First-principles data

Al7Cr in Fm-3m, N in an interstitial position; DFT (r2SCAN); binding energy of a single interstitial N atom: 0.71 eV; volume change on inserting one N atom: 11.1 Å^3; change in the cell's net magnetic moment due to a single nitrogen interstitial: -0.67 Bohr magnetons